formula; space group; system; theory; remark; result
orthorhombic aluminum molybdenum oxide AlMoO4; #65; (3 1 1) surface plane, top layer O, then O and AlMo; r2SCAN+U; -; "E − E_VBM of occupied surface states 0.40 eV; mean of the two principal surface stresses (tension positive) 1.6 N/m"
neptunium iodide NpI3; -; two-dimensional crystal; EV93; -; EA 3.88 eV
trigonal RuAl5 intermetallic; #164; -; PBEsol; -; frequency of the lowest Γ-point optical mode (negative values denote imaginary frequencies) 74.96 cm⁻¹
trigonal ordered YAs0.5Sb0.5; #156; -; r2SCAN; -; E_form -1.54 eV per atom
tetragonal scheelite BiO4V; -; substitutional N impurity at the O site (N_O), in the growth that favours it most; r2SCAN with HSE06 band edges; -; "formation energy at the VBM for charge state +3 -0.74 eV; formation energy at the VBM for charge state +2 0.23 eV; formation energy at the VBM for charge state 0 3.35 eV; formation energy at the VBM for charge state -1 4.43 eV"
orthorhombic ordered PbS0.4Se0.2Te0.4; #44; (0 1 0) surface plane, 6.2 Å film; HSE06; -; calculated energy gap 1.81 eV
La4SbTe7; P-4m2; -; r2SCAN+rVV10; -; "La 5d orbital occupancy per atom 2.0; La 4f orbital occupancy per atom 0.2; occupied La 4f band centre relative to EF -1.91 eV; Sb 5s orbital occupancy per atom 1.7; occupied Sb 5s band centre relative to EF -9.05 eV; Sb 5p orbital occupancy per atom 3.3"
La2Ni3AgSb4; P-4m2; -; r2SCAN; -; total DOS at the Fermi energy calculated with SOC 0.36 per eV per atom
orthorhombic thulium osmium boride TmOsB2; #62; -; r2SCAN; -; "elastic shear modulus 142 GPa; tensile modulus 351 GPa; Poisson's ratio 0.24; density 13.1 g/cm³; K 226 GPa; universal anisotropy index A^U 0.26"
W3MoSe2S6; P3m1; -; r2SCAN+rVV10; -; "phonon free energy Fph(50 K) 49 meV atom⁻¹; phonon free energy Fph(100 K) 47 meV atom⁻¹; phonon free energy Fph(200 K) 35 meV atom⁻¹; phonon free energy Fph(298 K) 15 meV atom⁻¹; phonon free energy Fph(600 K) -88 meV atom⁻¹; phonon free energy Fph(1000 K) -281 meV atom⁻¹"
tetragonal Ba10CaLa intermetallic; #139; -2% biaxial strain in the (100) plane; PBEsol; -; average volume per atom 51.9 Å^3/atom
perovskite O3RhSm; -; -; r2SCAN shifted to the HSE06 gap; 4f levels left out; "calculated energy difference ΔE (absorption onset minus band gap) 0.26 eV; direct absorption edge (α = 10 μm⁻¹) 2.94 eV; α_direct at λ = 589 nm 0.00 per μm; maximum theoretical PV efficiency for a 0.5-micrometer-thick absorber (direct absorption only) 9.2 %"
tetragonal Ba2Ag3Zn4Al intermetallic; #115; -; r2SCAN; -; "elastic shear modulus 11.4 GPa; tensile modulus 31.8 GPa; Poisson's ratio 0.39; density 6.38 g/cm³; K 50.3 GPa; universal anisotropy index A^U 3.7"
tetragonal BaCa8Mg4 intermetallic; #139; -; r2SCAN; -; "mean atoms-in-molecules (AIM) basin volume for Ba 40.1 Å3; mean atoms-in-molecules (AIM) basin volume for Ca 25.5 Å3; mean atoms-in-molecules (AIM) basin volume for Mg 62.4 Å3"
triclinic CuGaHg2SSe3; #1; -; PBEsol; -; "transverse wave speed cT in a polycrystalline solid 1.755 km/s; Debye temperature from elastic constants 203.6 K"
R-3c Ba3W2O9(11-20) on R-3m LaCuO2(11-20); -; -; r2SCAN+rVV10 with HSE06 band edges; -; "hole barrier from Ba3W2O9 into LaCuO2 -1.26 eV; electron barrier from LaCuO2 into Ba3W2O9 -0.15 eV"